According to DFT-HSE06, SnAu₂Zn (Fm3̄m, #225) has a unit cell volume (Z = 4) of 304.3 Å³.
At the DFT-HSE06 level, InAu₂SbBi₂ (Cm, #8) shows a conventional cell volume of 323.5 Å³, a number of atoms in the cell of 12 and a volume per atom of 26.96 Å³.
At the r2SCAN0 level, D022 tantalum trialuminide shows a unit-cell volume (8 atoms) of 123.9 Å³ and a volume per atom of 15.49 Å³.
At the PBE+U level, Ru₄EuSb₁₂ (Im3̄, #204) shows a conventional cell volume of 831.0 Å³ and a number of formula units Z of 2.
At the revTPSS level, RbScSe₂O₆ (P6₃mc, #186) shows a unit cell volume of 346.4 Å³ and a number of atoms in the cell of 20.
According to DFT-PBE, WTiO₅ (I4mm, #107) has a cell volume V (14 atoms) of 249.3 Å³.
According to PET-OMAD-S (machine-learned potential), Ga₂Zr₃ (P4/mbm, #127) has a unit cell volume of 193.9 Å³, a number of atoms in the cell of 10 and a volume per atom of 19.39 Å³.
At the r2SCAN+rVV10 level, CuBa₂O₂Br (Pmmn, #59) shows a volume of the unit cell (Z = 2) of 304.4 Å³ and a volume per atom of 25.37 Å³.
According to DFT-PBE, TaPb₂YO₆ (Pmm2, #25) has a conventional cell volume (10 atoms) of 164.6 Å³.
At the DFT-PBE level, MoSi2-type AlCr₂ shows a cell volume V of 76.74 Å³, a number of formula units Z of 2 and a volume per atom of 12.79 Å³.
According to DFT-r2SCAN, AuAg₆Sb (P4/mmm, #123) has a volume of the unit cell of 146.5 Å³ and a number of formula units Z of 1.
According to r2SCAN+rVV10, Bi₂KOS₂Cl (P4/nmm, #129) has a unit cell volume of 327.9 Å³ and a number of atoms in the cell of 14.
At the DFT-PBEsol level, Zn₃Pd₃ZrMg₅ (Imm2, #44) shows a conventional cell volume of 400.2 Å³ and a number of atoms in the cell of 24.
According to rev-vdW-DF2, PtGe₃S₂Se₂ (Imm2, #44) has a unit cell volume (16 atoms) of 314.4 Å³.
At the optB88-vdW level, TaBiSrBaO₆ (R3, #146) shows a unit cell volume (hexagonal axes) of 471.7 Å³ and a number of atoms in the cell of 30.
According to BEEF-vdW, URuSb2 (P4/nmm) (remark: doubtful) has a unit cell volume (Z = 2) of 182.1 Å³ and a volume per atom of 22.76 Å³.
At the DFT-PBEsol level, SbAs₂P (Pm, #6) shows a unit-cell volume of 90.14 Å³ and a number of formula units Z of 1.
At the PET-OMAD-S (machine-learned potential) level, Ga₃InNSb₃ (R3m, #160) shows a cell volume V (hexagonal axes, Z = 3) of 587.0 Å³.
At the DFT-r2SCAN level, Al₃GaAg₄La₂ (P4̄m2, #115) shows a volume of the conventional unit cell (10 atoms) of 213.1 Å³.
At the r2SCAN+rVV10 level, Pr₉Sb₅O₅ (P4/n, #85) shows a cell volume (38 atoms) of 979.6 Å³.
At the DFT-PBEsol level, TaSbSe₅ (I4mm, #107) shows a unit cell volume (14 atoms) of 625.9 Å³ and a volume per atom of 44.71 Å³.
According to r2SCAN+rVV10, Ni₂CsAs₂ (I4/mmm, #139) has a unit cell volume (Z = 2) of 223.0 Å³ and a volume per atom of 22.30 Å³.
According to SevenNet-l3i5 (machine-learned potential), copper(II) telluride (Fm3̄m, #225) has a cell volume V of 165.1 Å³ and a number of formula units Z of 4.
According to DFT-r2SCAN, α-manganese(II) telluride has a unit cell volume (Z = 2) of 97.90 Å³.